optPBE-vdW predicts that SrPb2SnTe4 in #10 has a unit cell volume of 288.7 Å³ and a number of atoms in the cell of 8.
r2SCAN+rVV10 predicts that RbB2F7 in P21 has a unit cell volume (Z = 2) of 277.4 Å³.
EAM (force field) predicts that Fe7Pt in Cmmm has a unit cell volume (Z = 2) of 189.2 Å³.
DFT-PBE predicts that SrZrAg2Ga2 in #44 has a volume of the conventional unit cell of 266.3 Å³, a number of formula units Z of 2 and a volume per atom of 22.20 Å³.
DFT-PBEsol predicts that LiNO3 in #167 has a cell volume (hexagonal axes) of 283.4 Å³ and a number of formula units Z of 6.
vdW-DF2 gives LaCoPtSi2 in #129 a unit cell volume of 187.8 Å³, a number of atoms in the cell of 10 and a volume per atom of 18.78 Å³.
HSEsol gives Sr4Zn in I4/m a volume of the conventional unit cell of 439.1 Å³ and a number of formula units Z of 2.
PET-OMat-S (machine-learned potential) gives zinc-blende CdTe in F-43m a unit-cell volume of 291.0 Å³ and a number of atoms in the cell of 8.
DFT-PBEsol gives Hf3NbO in #166 a unit cell volume (hexagonal axes) of 256.1 Å³ and a number of atoms in the cell of 15.
DFT-PBEsol predicts that LaAu2Cu2 in #139 has a volume of the conventional unit cell (10 atoms) of 191.9 Å³.
DFT (LDA) gives TiCo2NiSi5 in #156 a cell volume V (9 atoms) of 115.3 Å³ and a volume per atom of 12.81 Å³.
DFT (LDA) predicts that NbS in P-6m2 has a unit cell volume of 29.68 Å³ and a number of formula units Z of 1.
DFT-r2SCAN predicts that NbMo in #65 has a cell volume (Z = 2) of 66.64 Å³.
DFT-r2SCAN predicts that V2Rh5Ge in Pbam has a unit-cell volume (Z = 2) of 217.9 Å³.
SevenNet-l3i5 (machine-learned potential) gives δ1-MoN a cell volume V of 20.58 Å³, a number of formula units Z of 1 and a volume per atom of 10.29 Å³.
r2SCAN+U gives Rb2Cr2O(AsO4)2 in #62 a volume of the conventional unit cell (Z = 4) of 902.4 Å³.
DFT-r2SCAN predicts that AlZn3 in #166 has a volume of the unit cell (hexagonal axes) of 178.4 Å³, a number of formula units Z of 3 and a volume per atom of 14.87 Å³.
PET-OMat-S (machine-learned potential) gives Pt3NiGeSi3 in #6 a volume of the unit cell (8 atoms) of 119.5 Å³ and a volume per atom of 14.94 Å³.
r2SCAN+U gives KCeBr3 in C2/m a volume of the unit cell of 712.4 Å³ and a number of atoms in the cell of 20.
rVV10 predicts that Cl in #64 has a volume of the conventional unit cell of 203.9 Å³ and a number of atoms in the cell of 8.
DFT-r2SCAN predicts that Ag7Hg(AsO4)(SO4)Te2 in P21 has a volume of the unit cell (40 atoms) of 676.0 Å³.
DFT-r2SCAN gives Ba8RhPd2Ag in #10 a cell volume V of 544.7 Å³ and a number of atoms in the cell of 12.
SevenNet-0 (machine-learned potential) predicts that In2Al2P3As in #160 has a cell volume V (hexagonal axes) of 579.7 Å³, a number of atoms in the cell of 24 and a volume per atom of 24.15 Å³.
DFT-r2SCAN gives Zr2HfN in #194 a volume of the conventional unit cell (8 atoms) of 143.0 Å³ and a volume per atom of 17.87 Å³.
r2SCAN+rVV10 gives ScWOs in #74 a unit cell volume of 207.4 Å³ and a number of atoms in the cell of 12.
DFT-PBEsol predicts that Mg2HgZnTe4 in P3m1 has a unit cell volume of 257.8 Å³ and a number of formula units Z of 1.
SCAN predicts that AuZnH2 in #123 has a unit cell volume of 50.30 Å³ and a number of atoms in the cell of 4.
optB88-vdW predicts that In3Al2PSb4 in #160 has a unit-cell volume (hexagonal axes, 30 atoms) of 948.5 Å³.
DFT (LDA) gives Hf2Zr2O in P4/mmm a conventional cell volume of 87.11 Å³, a number of formula units Z of 1 and a volume per atom of 17.42 Å³.
DFT-r2SCAN gives ZrSiSb in #129 a conventional cell volume of 122.4 Å³ and a number of atoms in the cell of 6.
rigid-ion Morse (force field) predicts that MgZn2O3 in #10 has a unit cell volume of 110.5 Å³, a number of formula units Z of 2 and a volume per atom of 9.208 Å³.
TM gives PdAl2 in #225 a unit cell volume (Z = 4) of 203.5 Å³.